Computed values

Formula	Symmetry	Method	Calculated VBM–CBM gap [eV]
Cu2Na3SbO6	No. 12	HSE	3.9